Simulation summary

MoTe2 in P-6m2, electrons by HSE06 with spin–orbit coupling -> Seebeck coefficient (1e+18 cm⁻³ doping, 600 K) -716 uV/K, Seebeck coefficient (1e+19 cm⁻³ doping, 600 K) -518 uV/K, Seebeck coefficient (1e+20 cm⁻³ doping, 600 K) -322 uV/K, Seebeck coefficient (1e+21 cm⁻³ doping, 600 K) -140 uV/K
Al1 Ga1 Sb2 in P-4m2, tetragonal, neutral missing Sb atom (next to 4 Ga), 48-atom cell, from the pure elements by DFT-LDA (remark: doubtful: it includes the strain energy of another functional's geometry) -> formation enthalpy 3.2 eV
H8 Mn1 N4 S4 Sb2 in C2/c, monoclinic by r2SCAN+rVV10 -> incompressibility 30 GPa
MgZr4Cu in P4/mmm by r2SCAN meta-GGA -> d_NN(Zr–Cu) 2.84 Å, nearest-neighbour spacing d(Zr–Zr) 3.14 Å, nearest-neighbour spacing d(Mg–Mg) 3.17 Å
CsKMoF6 in P-31c by HSE06 hybrid DFT -> calculated bandgap 2.3 eV
Cs2 P2 Si1 in Ibam, orthorhombic by r2SCAN+rVV10 -> electric field gradient V_zz at Cs -6.81 ×10²¹ V/m², quadrupole asymmetry parameter for cesium 0.64, unsigned quadrupole coupling constant (QCC) of Cs 0.564 MHz, highest Cs NQR frequency 0.116 MHz, electric field gradient V_zz at Si -0.59 ×10²¹ V/m², quadrupole asymmetry parameter for silicon 0.58
F1 O4 Rb3 in Immm, orthorhombic by r2SCAN meta-GGA -> incompressibility 24 GPa
ZnTe in F-43m, Cl on Te's site next to P on Te's site by HSE06 hybrid DFT (remark: the host may rearrange around Cl_Te–P_Te(-2); the host may rearrange around Cl_Te(-1)) -> association energy (Cl_Te′ + P_Te′ -> (Cl_Te–P_Te)′′, energy released on pairing) -0.12 eV